O0.625Al0.25Hf0.125 glass, O_i, averaged over sites, EF = E_VBM, relative to O2 molecules by hybrid DFT (HSE06) (remark: this method failed its lab check; a learned potential made the glass) -> formation energy (charge 0) 1.04 eV, formation energy (charge -1) 3.16 eV, formation energy (charge -2) 4.73 eV
O0.75W0.25 glass, P_W, mean over sites, Fermi level at the valence band's top, against black P and bcc W by DFT (r2SCAN) (remark: the same calculation in HSE06 failed its lab check; a learned potential made the glass) -> formation energy (charge 0) 2.15 eV, formation energy (charge -1) 2.63 eV, formation energy (charge -2) 5.30 eV
amorphous Si2N2O, O on N's site, mean over sites, Fermi level at the valence band's top, against O2 molecules and N2 molecules by DFT (r2SCAN) (remark: the same calculation in HSE06 failed its lab check in oxides; a learned potential made the glass; a lower structure may be missing) -> formation energy (charge +1) -3.00 eV, formation energy (charge 0) -0.71 eV, formation energy (charge -1) 0.71 eV
amorphous Nb2O5, Ag on Nb's site, mean over sites, Fermi level at the valence band's top, against fcc Ag and bcc Nb by DFT (r2SCAN) (remark: the same calculation in HSE06 failed its lab check; a learned potential made the glass) -> formation energy (charge 0) 11.33 eV, formation energy (charge -1) 12.42 eV, formation energy (charge -2) 13.50 eV, formation energy (charge -3) 14.81 eV, formation energy (charge -4) 16.49 eV